| Compound | Symmetry | Case | Theory | Remark | Result | lab value |
|---|---|---|---|---|---|---|
| silver indium sulfide (AgInS$_2$) | R-3m | neutral v$_\text{In}$ center, In-rich limit | r²SCAN | - | unrelaxed formation energy 4.22 eV | - |
| amorphous Si50Na35Li15 oxide | - | - | r²SCAN+rVV10 | a learned potential made the glass | Cahill-Pohl minimum thermal conductivity at 300 K 0.97 W/(m K); Cahill-Pohl minimum thermal conductivity at high temperature 1.1 W/(m K); longitudinal speed of sound 5.14 km/s; transverse speed of sound 2.97 km/s | - |
| SrPd$_2$P$_2$ | P4/mmm | - | HSE | - | calculated band gap 0.00 eV | SrPd2P2 (ThCr2Si2 type, I4/mmm): band gap = 0 eV (a metal, no gap) |
| Fm-3m CsF(100) on I-42m Ag2BaGeS4(001) | - | - | r²SCAN+rVV10 | - | work of separation 0.229 J/m²; shortest distance across 2.34 Å; interface dipole -1.05 eV | - |
| KZrVF$_7$ | Pnna | - | r²SCAN+U | - | distance to the next valence band of its spin 0.00 eV | - |
| Sc2MgZn3 | P-3m1 | (0001) surface, ending in Mg over Zn and, on the other side, ending in Zn over Sc | r²SCAN | - | mean surface energy 1.37 J/m²; mean tensile surface stress averaged over directions 0.3 N/m | - |
| YbTh(PO$_4$)$_2$ | C2 | - | r²SCAN | - | calculated band gap 0.19 eV | - |
| lithium niobite (LiNbO$_2$) | P6$_3$/mmc | p-type transport | HSE06+SOC | - | highest power factor over relaxation time (300 K) 4.2 ×10¹⁰ W/(m K² s); highest power factor over relaxation time (600 K) 11 ×10¹⁰ W/(m K² s); highest power factor over relaxation time (900 K) 21 ×10¹⁰ W/(m K² s) | - |
| elpasolite K$_2$NaScF$_6$ | - | - | r²SCAN | - | field gradient Vzz (K) 0.00 ×10²¹ V/m²; field gradient Vzz (Na) 0.00 ×10²¹ V/m²; field gradient Vzz (Sc) 0.00 ×10²¹ V/m²; field gradient Vzz (F) 1.40 ×10²¹ V/m²; field gradient's asymmetry (F) 0.00 | - |
| Ba$_2$AuP | R3m | - | PET-OMAD-S (machine-learned potential) | without LO-TO splitting | top optical phonon 202 cm-1 | - |
| ordered PbZr$_{0.2}$Ti$_{0.8}$O$_3$ | Cmm2 | N$_\text{O}$ center, Wyckoff position 8f (0.25, 0.35, 0.35), at the chemical potential limit most favorable to the defect | r²SCAN with HSE06 band edges | - | formation energy with Fermi level in mid gap 2.54 eV | - |
| Mn$_2$RhIr$_9$ | P4/mmm | - | r²SCAN | - | states at the Fermi level 0.88 per eV per atom | - |